Computed values

PET-MAD-S 1.6+D3(BJ) (machine-learned potential) gives Al3 B5 N5 P3 (Cm) a unit-cell volume of 346.8 Å³ and a number of formula units Z of 2.